Calculated properties

Within r²SCAN, V4Be2C5 (P-3m1) is found to have a total spin moment per formula unit of 0.00 μB. Pa3Ru9B2 (P-3m1) was studied in r²SCAN, where its total spin moment per formula unit equals 0.00 μB. Within r²SCAN, Rb2Sc6Se6S3 (P-31m) is found to have a total spin moment per formula unit of 0.00 μB. CdI2-type vanadium(II) chloride was studied in PBE+D3 (remark: in its own antiferromagnetic order), where its total spin moment per formula unit equals 0.00 μB.